With GFN1-xTB (tight binding), we obtain for In5AlP4As2 in P3m1, No. 156 ((0001) biaxial strain, ε∥ = +2.4%, ε⊥ = 0) a lowest zone-center optical phonon frequency (negative if imaginary) of 26.37 cm-1.